DFT results

Formula, Space group, Case, Functional, Remark, Result
ZrAgZn2, Fm-3m, -, LDA, -, mean density of states in a window of roughly ±0.2 eV centred on EF 0.430 states/eV per atom; mean Fermi velocity ⟨vF⟩ 5.249 10⁵ m/s; arithmetic mean of the Voigt and Reuss shear moduli 53.34 GPa; polycrystalline Young's modulus (Hill) 142.1 GPa; C11 178.5 GPa; C12 122.2 GPa
NiCu2, I4/mmm, on the lattice of NiAu2, r²SCAN+SOC, "doubtful: the average over energy may be far from the value at the Fermi level itself, and can even change the other way", mean density of states in a window of roughly ±0.2 eV centred on EF 0.887 states/eV per atom
Nb3B2, P4/mbm, +1% [110] uniaxial strain, PBEsol, -, mean density of states in a window of roughly ±0.2 eV centred on EF 0.262 states/eV per atom; energy relative to the unstrained structure 1.419 meV atom⁻¹; uniaxial stress σ (positive in tension) 4.096 GPa
ScSbSe, -, "(110) slab, thickness ≈ 11 Å, indices referred to the ordered cell", PBEsol, -, mean density of states in a window of roughly ±0.2 eV centred on EF 0.446 states/eV per atom
FeCoB2, Imm2, -, HISS, "doubtful: a missing or small moment may come from starting with too little spin, or none", mean density of states in a window of roughly ±0.2 eV centred on EF 0.131 states/eV per atom
Ta3W2Ni, Cmmm, -, vdW-DF, -, mean density of states in a window of roughly ±0.2 eV centred on EF 0.898 states/eV per atom
TiMoSi3C5, P3m1, -, PBEsol, -, mean density of states in a window of roughly ±0.2 eV centred on EF 0.331 states/eV per atom
Nb2BP, P63/mmc, -, WC, -, mean density of states in a window of roughly ±0.2 eV centred on EF 0.290 states/eV per atom
MoN, P63/mmc, at 4.5 GPa, vdW-DF-C09, -, mean density of states in a window of roughly ±0.2 eV centred on EF 0.382 states/eV per atom
LaNiRuAl2, P4/nmm, -, vdW-DF, -, mean density of states in a window of roughly ±0.2 eV centred on EF 0.751 states/eV per atom
Hf3VN, Pm-3m, in the unit cell of Hf3TiN, PBEsol, -, mean density of states in a window of roughly ±0.2 eV centred on EF 0.795 states/eV per atom; largest local magnetic moment (spin contribution) 0.000 μ_B
HfWZr2C4, Pmmm, -, optPBE-vdW, -, mean density of states in a window of roughly ±0.2 eV centred on EF 0.335 states/eV per atom
SrPt2GaAl, I-4m2, -, HSE06, -, mean density of states in a window of roughly ±0.2 eV centred on EF 0.398 states/eV per atom
ScP, Fm-3m, in the unit cell of GaP, GAM, -, mean density of states in a window of roughly ±0.2 eV centred on EF 0.129 states/eV per atom; arithmetic mean of the Voigt and Reuss shear moduli 70.61 GPa; polycrystalline Young's modulus (Hill) 177.7 GPa; C11 279.7 GPa; C12 43.71 GPa; C44 49.41 GPa
Pb2BeZnSe4, Pmmm, -, r²SCAN, -, mean density of states in a window of roughly ±0.2 eV centred on EF 0.250 states/eV per atom
La2Ni3Ge, P-6m2, ε_biax = +1% in the (0001) plane, LDA, -, mean density of states in a window of roughly ±0.2 eV centred on EF 0.647 states/eV per atom; energy relative to the unstrained structure 2.105 meV atom⁻¹; avg. in-plane stress (+ = tension) 1.812 GPa